Within r2SCAN, tetragonal Ga₃Ir₂Rh (#123) is found to have a plasma energy ħω_p of 4.73 eV, an RMS Fermi velocity of 6.56 ×10⁵ m/s, a ρ0λ product of 17.5 ×10⁻¹⁶ Ω m², a minimum plasma frequency of 4.46 eV, a plasma frequency along the direction where it is highest of 4.85 eV and a best-axis ρλ of 16.2 ×10⁻¹⁶ Ω m².